According to PET-OMat-S (machine-learned potential), trigonal In<sub>3</sub>Al<sub>3</sub>P<sub>4</sub>As<sub>2</sub> (P3m1, trigonal) has a unit-cell volume of 293.4 Å³ and a number of atoms in the cell of 12.
According to r2SCAN, ScAlO3 (P63mc) has a unit-cell volume (Z = 4) of 207.2 Å³.